Calculated properties

formula  space group  case  functional  remark  result
wurtzite aluminium nitride  -  O_N-Zr_Al complex  DFT-HSE06  -  association energy (positive means attraction) for O_N⁺¹ + Zr_Al⁺¹ -> (O_N-Zr_Al)⁺² -0.55 eV; association energy (positive means attraction) for O_N⁺¹ + Zr_Al⁰ -> (O_N-Zr_Al)⁺¹ 0.43 eV; association energy (positive means attraction) for O_N⁺¹ + Zr_Al⁻¹ -> (O_N-Zr_Al)⁰ 1.24 eV; association energy (positive means attraction) for O_N⁻¹ + Zr_Al⁰ -> (O_N-Zr_Al)⁻¹ 1.57 eV; association energy (positive means attraction) for O_N⁻¹ + Zr_Al⁻¹ -> (O_N-Zr_Al)⁻² 1.47 eV
germanium-I  -  Bi_Ge-Si_Ge complex  DFT-r2SCAN  -  association energy (positive means attraction) for Bi_Ge⁺¹ + Si_Ge⁰ -> (Bi_Ge-Si_Ge)⁺¹ -0.03 eV
α-aluminum(III) oxide  R3̄c  Ca_Al-N_O complex  DFT-HSE06  Ca_Al–N_O(+4) can rearrange into a lower defect; Ca_Al–N_O(+4) may not be converged; the host may rearrange around Ca_Al–N_O(+4)  association energy (positive means attraction) for Ca_Al⁺¹ + N_O⁺³ -> (Ca_Al-N_O)⁺⁴ 2.33 eV
hafnium zirconate (HfZrO₄)  Pc  Al_Hf-Sr_Hf complex, modeled as an ordered alloy  DFT-HSE06  the host may rearrange around Al_Hf–Sr_Hf(0)  association energy (positive means attraction) for neutral defects 1.22 eV
wurtzite gallium mononitride  P6₃mc  Sc_Ga-V_Ga complex  DFT-HSE06  Sc_Ga–v_Ga can rearrange into a lower defect  association energy (positive means attraction) for Sc_Ga⁰ + V_Ga⁺¹ -> (Sc_Ga-V_Ga)⁺¹ -0.08 eV; association energy (positive means attraction) for Sc_Ga⁰ + V_Ga⁰ -> (Sc_Ga-V_Ga)⁰ 0.08 eV; association energy (positive means attraction) for Sc_Ga⁰ + V_Ga⁻¹ -> (Sc_Ga-V_Ga)⁻¹ 0.17 eV; association energy (positive means attraction) for Sc_Ga⁰ + V_Ga⁻² -> (Sc_Ga-V_Ga)⁻² 0.19 eV; association energy (positive means attraction) for Sc_Ga⁰ + V_Ga⁻³ -> (Sc_Ga-V_Ga)⁻³ 0.24 eV
monoclinic HfO2  P21/c  In on Hf's site next to Y on Hf's site  DFT-HSE06  the host may rearrange around In_Hf–Y_Hf(0)  association energy (positive means attraction) for In_Hf⁰ + Y_Hf⁰ -> (In_Hf-Y_Hf)⁰ 1.15 eV
C-type yttrium sesquioxide  -  Si_Y-Hᵢ complex  DFT-HSE06  -  association energy (positive means attraction) for Si_Y⁺¹ + Hᵢ⁺¹ -> (Si_Y-Hᵢ)⁺² 0.39 eV; association energy (positive means attraction) for Si_Y⁺¹ + Hᵢ⁻¹ -> (Si_Y-Hᵢ)⁰ 0.25 eV
tetragonal rutile tin(IV) oxide  -  F_O-N_O complex  DFT-HSE06  -  association energy (positive means attraction) for E_F = E_v + E_g/2 0.14 eV; association energy (positive means attraction) for n-type limit, E_F = E_c 0.73 eV; association energy (positive means attraction) for neutral defects 1.09 eV